| compound | symmetry | functional | remark | E_form [eV per atom] | experiment |
|---|---|---|---|---|---|
| Sc3Y3AsTe5 | Cm | LDA | doubtful: it includes the strain energy of another functional's geometry | -1.38 | - |
| Ga3MnZr3Ge2 | P-62m | r2SCAN | - | -0.51 | - |
| Y2SbSe | R-3m | r2SCAN | - | -1.73 | - |
| Zn2Co2AgAu2 | C2/m | r2SCAN | - | 0.01 | - |
| olivine lithium nickel phosphate | - | r2SCAN+rVV10 | - | -2.21 | - |
| SnAu6Ag2 | C2/m | r2SCAN | - | -0.02 | - |
| Pa2Br8F | Immm | r2SCAN+rVV10 | - | -1.80 | - |
| PaLi3O4 | I4/mmm | r2SCAN | - | -2.91 | - |
| Ga2ZnTeSe3 | P1 | r2SCAN+rVV10 | - | -0.67 | - |
| bismuth(III) sulfate | R-3 | r2SCAN | - | -1.44 | Bi2(SO4)3 (phase not stated): formation enthalpy = -607.1 kcal/mol (298 K) |
| Mg3Pt4Au2Ga2Bi | I4/mmm | r2SCAN | - | -0.59 | - |
| NaPoSe2 | I4_1/amd | PET-MAD-S 1.6 (machine-learned potential) | - | -0.63 | - |